First-principles data

DFT (r2SCAN) predicts that the scandium rhodium sulfide Sc3RhS6 (R-3) (remark: without LO-TO splitting) has a highest Γ-point phonon frequency of 366 cm⁻¹.
DFT (r2SCAN) predicts that Ta6Ba3Si4O26 (P-62m) (remark: without LO-TO splitting) has a highest Γ-point phonon frequency of 1196 cm⁻¹.
DFT (r2SCAN) predicts that Dy2OS2 (Pnma) (remark: without LO-TO splitting) has a highest Γ-point phonon frequency of 537 cm⁻¹.
PET-OMat-S (machine-learned potential) gives MoIr2Co (Ama2) (remark: without LO-TO splitting) a highest Γ-point phonon frequency of 223 cm⁻¹.
r²SCAN+U+rVV10 gives C4H6CoO6 (P21/c) (remark: without LO-TO splitting) a highest Γ-point phonon frequency of 3190 cm⁻¹.
PET-OMat-S (machine-learned potential) gives Nb4W2C5Si (P3m1) (remark: without LO-TO splitting) a highest Γ-point phonon frequency of 680 cm⁻¹.
DFT (PBEsol) gives the strontium lead telluride SrPb3Te4 (Cmmm) (remark: without LO-TO splitting) a highest Γ-point phonon frequency of 125 cm⁻¹.
hybrid DFT (HSE06) gives Ru2Al3 (P-3m1) (remark: without LO-TO splitting) a highest Γ-point phonon frequency of 368 cm⁻¹.